According to PET-OMAD-S (machine-learned potential), PbGe8Si3 (P3m1) (remark: without LO-TO splitting) has a highest-frequency Γ mode without LO–TO splitting of 377 cm^-1.
At the r2SCAN0 level, TlCl (Pm-3m) (remark: without LO-TO splitting) shows a highest-frequency Γ mode without LO–TO splitting of 43 cm^-1. Experiment gives it a zone-centre TO phonon of 63 cm⁻¹ (infrared reflectivity oscillator fit).
According to r2SCAN+U, LiMoO2 (R-3m) (remark: without LO-TO splitting) has a highest-frequency Γ mode without LO–TO splitting of 544 cm^-1.
According to PET-OMat-S (machine-learned potential), In3Ga4SbAs6 (R3m) (remark: without LO-TO splitting) has a highest-frequency Γ mode without LO–TO splitting of 245 cm^-1.
At the DFT-r2SCAN level, chalcopyrite ZnSnAs2 (I-42d) (+1% biaxial strain in the (001) plane) (remark: without LO-TO splitting) shows a highest-frequency Γ mode without LO–TO splitting of 231 cm^-1.
At the MACE-MPA-0 (machine-learned potential) level, Pb2BiTaO6 (P4/mmm) (remark: without LO-TO splitting) shows a highest-frequency Γ mode without LO–TO splitting of 759 cm^-1.
According to rVV10, joséite-B (Bi4Te2S) (remark: without LO-TO splitting) has a highest-frequency Γ mode without LO–TO splitting of 181 cm^-1.
According to HISS, Zr2Al (I4/mcm) (on the lattice of Zr2Si) (remark: without LO-TO splitting) has a highest-frequency Γ mode without LO–TO splitting of 411 cm^-1.